First-principles data

Q: What does r2SCAN give for In$_3$Mg$_2$Sr in P6$_3$/mmc?
A: The ratio of absorption cross-section to particle volume for a small sphere suspended in water at wavelengths of 400 to 700 nm is 12 μm²/μm³ and the ratio of absorption cross-section to particle volume for a small sphere suspended in water at wavelengths of 700 to 1350 nm is 2.5 μm²/μm³.

Q: What does r2SCAN+rVV10 give for Cs2RbSnSb2 in Ibam?
A: The Sn 5p orbital occupancy per atom is 2.3, the Sb 5s orbital occupancy per atom is 1.7, the E$_F$-referenced center of mass of the occupied Sb 5s partial DOS is -8.92 eV, the Sb 5p orbital occupancy per atom is 4.1 and the E$_F$-referenced center of mass of the occupied Sb 5p partial DOS is -2.00 eV.

Q: What does r2SCAN+rVV10 give for the Sn$_2$Zn$_2$Cu$_3$NaSe$_8$(1 0 2) surface in P$\bar{4}$ (against: TiO2) (remark: from the mean of two faces 0.3 eV apart; a learned potential puts a cut that couldn't be used 0.07 J/m² lower)?
A: The VBM depth below vacuum (semi-local functional) is 5.14 eV and the surface χ (semilocal DFT) is 4.80 eV.

Q: What does r2SCAN give for Y2MgIr5B2 in P4/mbm?
A: The abs(C$_Q$) for B is 0.302 MHz and the highest B NQR frequency is 0.154 MHz.

Q: What does r2SCAN with HSE06 band edges give for interstitial hydrogen ($\mathrm{H_{i}}$) in BaZrB$_2$O$_6$ in R$\bar{3}$ (in the growth limit that most favours this defect)?
A: The defect formation energy at mid-gap is 1.21 eV.

Task: estimate the r2SCAN result for V2Ir3Pt3 in Pm.
Answer: resistivity–mean free path product along the worst axis 14.4 ×10⁻¹⁶ Ω m² and spin polarization of the current 9 %

Task: estimate the r2SCAN+rVV10 with HSE06 band edges result for an oxygen substitutional on phosphorus ($\mathrm{O_{P}}$) in SnCdSbP in Cc (remark: further charges may be stable).
Answer: transition level (+/−) above E$_v$ 0.33 eV and transition level (+/−) below E$_c$ 0.26 eV

Q: What does r2SCAN+rVV10 give for NpAg$_2$SrBr$_8$ in P$\bar{1}$?
A: The calculated band gap is 1.00 eV.

Q: What does HSE06 give for the AlRbO$_2$(1 1 0) surface in I$\bar{4}$2d (4.0-Å-thick slab)?
A: The surface ionisation energy is 5.40 eV.

Task: estimate the r2SCAN+rVV10 result for Ca6AuN in C2/m.
Answer: ΔH$_f$ -0.51 eV atom⁻¹

Q: What does r2SCAN give for the Ra$_3$GeO$_5$(1 0 1) surface in I4/mcm?
A: The surface ionisation energy is 4.01 eV.

Task: estimate the r2SCAN result for GaY$_3$S$_6$ in Cmc2$_1$.
Answer: switching energy barrier ΔE (upper limit) 272 meV per atom, polar well depth ΔE per atom (upper bound) 272 meV per atom, upper bound on the ideal switching field 208 MV/cm and energy of the nonpolar reference structure relative to the polar phase 272 meV per atom